At the r²SCAN level, Mn$_2$FeRu$_5$ (No. 123) shows a magnetic moment of 0.19 μB/formula unit. According to PBEsol, PrHg$_2$ (No. 191) (remark: not the ground state) has a magnetic moment of 2.84 μB/formula unit. According to PW91, Co$_4$Pd (No. 71) (remark: another spin order may be lower) has a total spin moment per formula unit of 7.26 μB. At the PBEsol level, Li3B2O4F (C2/c) shows a net magnetic moment of 0.00 μB per formula unit. At the r²SCAN level, Zr$_2$FeNiSb$_2$ (No. 160) shows a magnetic moment per formula unit of 0.00 μB. At the r²SCAN level, ZnFe$_2$S$_4$ (No. 82) shows a total magnetic moment of 0.00 μB per formula unit. At the r²SCAN level, Mg4Co7As6 (Im-3m) shows a total magnetic moment of 0.31 μB/formula unit. According to r²SCAN, NaTl$_2$Bi (No. 123) has a total magnetic moment of 0.00 μB per formula unit. According to r²SCAN, CaSnBi$_2$ (No. 122) has a net magnetic moment of 0.00 μB/formula unit. At the r²SCAN level, Co$_3$Ir$_2$ (No. 12) shows a total moment μ$_{tot}$ of 7.04 μB per formula unit. At the r2SCAN+D4 level, S$_4$O$_5$F$_8$ (No. 1) shows a total magnetic moment per formula unit of 0.00 μB. According to r²SCAN, CaBeB2O5 (C2) has a magnetic moment of 0.00 μB/formula unit.